Computed values

Formula  Space group  Theory  Partial DOS of Ni 3d states at EF per eV and Ni atom  Partial DOS of Al 3p states at EF per eV and Al atom  Partial DOS of Ge 4s states at EF per eV and Ge atom  Partial DOS of Ge 4p states at EF per eV and Ge atom
Mg3NiAl3Ge2  P-62m  r²SCAN  0.068  0.15  0.008  0.36